Computed values

Calculations on the O-terminated diamond(111)–ErAs interface with r2SCAN with HSE06 band edges (remark: this method failed its lab check; 4f levels left out) yield an n-SBH of 4.22 eV and a p-SBH of 1.07 eV.
With r2SCAN+rVV10 with HSE06 band edges, we obtain for hexagonal Co(10-10)/trigonal GaPO4(0001), lattice match 2 (remark: this method failed a lab check: a barrier's change between two metals on one substrate) an n-SBH of 1.98 eV and a p-SBH of 4.73 eV.
With r2SCAN+rVV10 with HSE06 band edges, we obtain for hexagonal TiSe(10-10)/trigonal Te(10-10) (remark: this method failed a lab check: a barrier's change between two metals on one substrate) an n-SBH of 0.34 eV and a p-SBH of 0.07 eV.
Calculations on Pm-3m YPt3(100) on Pnma MgB4(101) with r2SCAN+rVV10 with HSE06 band edges (remark: this method failed a lab check: a barrier's change between two metals on one substrate) yield an n-SBH of 0.93 eV and a p-SBH of -0.26 eV.
With r2SCAN with HSE06 band edges, we obtain for the Si(001)–Lu5Si3 interface, with Ca segregated at the interface (remark: this method failed its lab check) an n-SBH of 0.19 eV and a p-SBH of 0.93 eV.
With r2SCAN+rVV10 with HSE06 band edges, we obtain for the HfSiO4(101) (zircon type)/TiN(001) interface an n-SBH of 3.03 eV.
With r2SCAN with HSE06 band edges, we obtain for the CdTe(001)–ZrC interface (remark: this method failed a lab check: a barrier's change between two contacts on one III–V crystal; this method failed a lab check: a barrier's change between two nitrides or other such compounds on Si or Ge) an n-SBH of 0.04 eV and a p-SBH of 1.21 eV.
With r2SCAN with HSE06 band edges, we obtain for the CdS(000-1)–Lu interface (remark: this method failed a lab check: a barrier's change between two contacts on one III–V crystal; this method failed a lab check: a barrier's change between two nitrides or other such compounds on Si or Ge) an n-SBH of -0.82 eV and a p-SBH of 2.98 eV.
With r2SCAN+rVV10 with HSE06 band edges, we obtain for the CaZrO3(001) (orthorhombic perovskite type)/Pt(001) interface an n-SBH of 2.62 eV.
Calculations on YAu on AlN(000-1) with r2SCAN with HSE06 band edges (remark: this method failed its lab check) yield an n-SBH of 2.02 eV and a p-SBH of 3.59 eV.
Calculations on cubic Nb(100)/monoclinic ZrO2(11-1) with r2SCAN+rVV10 with HSE06 band edges (remark: this method failed a lab check: a barrier's change between two metals on one substrate) yield an n-SBH of 1.13 eV and a p-SBH of 4.07 eV.
With r2SCAN+rVV10 with HSE06 band edges, we obtain for orthorhombic ZrSi(010)/tetragonal LaCuOS(101) (remark: this method failed a lab check: a barrier's change between two metals on one substrate) an n-SBH of 1.34 eV and a p-SBH of 1.52 eV.
With r2SCAN with HSE06 band edges, we obtain for Pt2Te3 on ZnO(000-1) (remark: this method failed its lab check) an n-SBH of 1.57 eV and a p-SBH of 0.93 eV.
Calculations on tetragonal MnIr(112)/cubic BAs(110) with r2SCAN+rVV10 with HSE06 band edges (remark: this method failed a lab check: a barrier's change between two metals on one substrate) yield an n-SBH of 1.56 eV and a p-SBH of 0.19 eV.
Calculations on the BAs(001)–Ba interface with r2SCAN with HSE06 band edges (remark: this method failed a lab check: a barrier's change between two contacts on one III–V crystal; this method failed a lab check: a barrier's change between two nitrides or other such compounds on Si or Ge) yield an n-SBH of 1.42 eV and a p-SBH of 0.34 eV.
Calculations on hexagonal Os(10-10)/cubic Si(100) with r2SCAN+rVV10 with HSE06 band edges (remark: this method failed a lab check: a barrier's change between two metals on one substrate) yield an n-SBH of 0.561 eV and a p-SBH of 0.555 eV. As measured, Os on Si has a Schottky barrier for electrons of 0.7 eV (300 K, n-type, highest reported value).
With r2SCAN+rVV10 with HSE06 band edges, we obtain for hexagonal LaGa2(0001)/cubic C(111) (remark: this method failed a lab check: a barrier's change between two metals on one substrate) an n-SBH of 3.56 eV and a p-SBH of 1.75 eV.
Calculations on cubic CoGa(110)/cubic InP(110) with r2SCAN+rVV10 with HSE06 band edges (remark: this method failed a lab check: a barrier's change between two metals on one substrate) yield an n-SBH of -0.04 eV and a p-SBH of 1.42 eV.
With r2SCAN with HSE06 band edges, we obtain for the SiGe(110)–NbRh3 interface (remark: this method failed its lab check) an n-SBH of 0.92 eV and a p-SBH of 0.11 eV.
Calculations on hexagonal PdTe(10-10)/cubic BaZrO3(100), lattice match 2 with r2SCAN+rVV10 with HSE06 band edges (remark: this method failed a lab check: a barrier's change between two metals on one substrate) yield an n-SBH of 2.35 eV and a p-SBH of 2.33 eV.
Calculations on cubic TbZn(110)/cubic GaSb(110) with r2SCAN+rVV10 with HSE06 band edges (remark: this method failed a lab check: a barrier's change between two metals on one substrate; 4f levels left out) yield an n-SBH of 0.400 eV and a p-SBH of 0.214 eV.
With r2SCAN with hybrid band edges, we obtain for amorphous Hf0.6Be0.4O1.6 on 4H-SiC (remark: a learned potential made the glass; this method failed a lab check: barrier for electrons) a conduction-band offset ΔE_c (Hf0.6Be0.4O1.6 minus 4H-SiC) of 0.969 eV.
With r2SCAN with HSE06 band edges, we obtain for the Si(111)–Lu interface an n-SBH of 0.307 eV and a p-SBH of 0.812 eV.
With r2SCAN with HSE06 band edges, we obtain for the GaP(001)–Ti3SiC2 interface (remark: this method failed a lab check: a barrier's change between two contacts on one III–V crystal; this method failed a lab check: a barrier's change between two nitrides or other such compounds on Si or Ge) an n-SBH of 0.967 eV and a p-SBH of 1.27 eV.